First-principles data

When SrHg2Sn2 in P21/m is calculated with OFR2, the unit cell volume is 278.2 Å³ and the number of atoms in the cell is 10.

We ran HSE06+D3(BJ) on TaVCSe2 in No. 156 and found that its unit cell volume is 74.29 Å³, its number of formula units Z is 1 and its volume per atom is 14.86 Å³.

When MnZrO3 in R3c is calculated with rigid-ion Morse (force field) (remark: not the ground state), the unit cell volume (hexagonal axes) is 370.7 Å³ and the number of atoms in the cell is 30.

We ran r2SCAN+rVV10 on TcNdB2O8 in No. 5 and found that its unit cell volume is 366.2 Å³ and its number of atoms in the cell is 24.

We ran r2SCAN on YCoC2 in Amm2 and found that its unit cell volume is 95.44 Å³ and its number of atoms in the cell is 8.

We ran r2SCAN on Al2CaGe2 in No. 164 and found that its unit cell volume is 107.6 Å³, its number of atoms in the cell is 5 and its volume per atom is 21.53 Å³.

When V2CGe in No. 166 is calculated with r2SCAN, the unit cell volume (hexagonal axes) is 144.1 Å³ and the number of formula units Z is 3.

We ran PET-OMat-S (machine-learned potential) on Ni3PdCo2Fe2 in No. 25 and found that its unit cell volume (8 atoms) is 92.86 Å³.

We ran MS-PBEl on PbLa2Ge2 in No. 127 and found that its unit cell volume is 269.0 Å³ and its number of atoms in the cell is 10.

When MoMgSe4 in No. 13 is calculated with PET-OMAD-S (machine-learned potential), the unit cell volume (Z = 2) is 272.8 Å³.

When Na2BrI in No. 166 is calculated with HSE06, the unit cell volume (hexagonal axes) is 364.3 Å³ and the number of formula units Z is 3.

When MnSnBa2O6 in No. 123 is calculated with PBE (remark: not the ground state), the unit cell volume (Z = 1) is 133.6 Å³.